[r²SCAN] hexagonal Ti4CuAuN2 (space group P-6m2, no. 187): unscreened Drude plasma energy = 2.79 eV, lowest bare plasma energy over all polarisations = 1.59 eV, lowest volume plasmon energy Ep = 13.29 eV, opaque-surface solar absorptance α_sol = 42 %, VLT (10 nm film) = 24 %, energy width ΔE of the hyperbolic window = 0.00 eV
[r²SCAN] tetragonal Fe2CoZnN (space group P4/mmm, no. 123): unscreened Drude plasma energy = 3.67 eV, lowest bare plasma energy over all polarisations = 3.25 eV, lowest volume plasmon energy Ep = 14.58 eV, opaque-surface solar absorptance α_sol = 49 %, VLT (10 nm film) = 28 %, energy width ΔE of the hyperbolic window = 0.00 eV
[r²SCAN] tetragonal PrAu2Al2 (space group P4/nmm, no. 129): unscreened Drude plasma energy = 5.20 eV, lowest bare plasma energy over all polarisations = 4.24 eV, lowest volume plasmon energy Ep = 12.44 eV, negative of the ratio of the real to the imaginary part of the permittivity at 633 nm = 0.39, opaque-surface solar absorptance α_sol = 39 %, VLT (10 nm film) = 39 %
[r²SCAN] Sr4PdAg2 (space group C2/m): unscreened Drude plasma energy = 3.00 eV, lowest bare plasma energy over all polarisations = 2.57 eV, lowest volume plasmon energy Ep = 6.30 eV, negative of the ratio of the real to the imaginary part of the permittivity at 633 nm = 0.83, opaque-surface solar absorptance α_sol = 37 %, VLT (10 nm film) = 48 %
[r²SCAN] rhombohedral Ni2Cu3 (space group R-3m, no. 166): unscreened Drude plasma energy = 6.23 eV, lowest bare plasma energy over all polarisations = 5.77 eV, lowest volume plasmon energy Ep = 10.73 eV, negative of the ratio of the real to the imaginary part of the permittivity at 633 nm = 0.66, opaque-surface solar absorptance α_sol = 30 %, VLT (10 nm film) = 27 %
[r²SCAN] cubic CuZr2Se4 (space group Fd-3m, no. 227): unscreened Drude plasma energy = 2.95 eV, lowest volume plasmon energy Ep = 18.24 eV, opaque-surface solar absorptance α_sol = 65 %, VLT (10 nm film) = 41 %, interband ε2 averaged over 800–2500 nm = 3.4
[r²SCAN] cubic ScPdAgGa (space group F-43m, no. 216): unscreened Drude plasma energy = 4.89 eV, lowest volume plasmon energy Ep = 12.83 eV, negative of the ratio of the real to the imaginary part of the permittivity at 633 nm = 0.81, opaque-surface solar absorptance α_sol = 42 %, VLT (10 nm film) = 47 %, interband ε2 averaged over 800–2500 nm = 31
[r²SCAN] tetragonal Y2Rh5Zn2Sn (space group P4/mbm, no. 127): unscreened Drude plasma energy = 4.05 eV, lowest bare plasma energy over all polarisations = 3.11 eV, lowest volume plasmon energy Ep = 11.80 eV, negative of the ratio of the real to the imaginary part of the permittivity at 633 nm = 0.20, opaque-surface solar absorptance α_sol = 42 %, VLT (10 nm film) = 29 %
[r²SCAN] cubic GaW4S8 (space group F-43m, no. 216): unscreened Drude plasma energy = 1.02 eV, lowest volume plasmon energy Ep = 22.61 eV, opaque-surface solar absorptance α_sol = 68 %, VLT (10 nm film) = 48 %, interband ε2 averaged over 800–2500 nm = 1.1
[r²SCAN] tetragonal La2MgAg3Sn4 (space group P-4m2, no. 115): unscreened Drude plasma energy = 3.79 eV, lowest bare plasma energy over all polarisations = 1.48 eV, lowest volume plasmon energy Ep = 12.15 eV, opaque-surface solar absorptance α_sol = 44 %, VLT (10 nm film) = 23 %, energy width ΔE of the hyperbolic window = 0.14 eV
[r²SCAN] tetragonal ThBC (space group P4_122, no. 91): unscreened Drude plasma energy = 3.40 eV, lowest bare plasma energy over all polarisations = 3.32 eV, lowest volume plasmon energy Ep = 15.71 eV, opaque-surface solar absorptance α_sol = 51 %, VLT (10 nm film) = 41 %, energy width ΔE of the hyperbolic window = 0.00 eV
[r²SCAN] tetragonal Sr2CoAuN (space group P4/mmm, no. 123): unscreened Drude plasma energy = 3.62 eV, lowest volume plasmon energy Ep = 11.46 eV, opaque-surface solar absorptance α_sol = 54 %, VLT (10 nm film) = 44 %, energy width ΔE of the hyperbolic window = 0.00 eV, interband ε2 averaged over 800–2500 nm = 16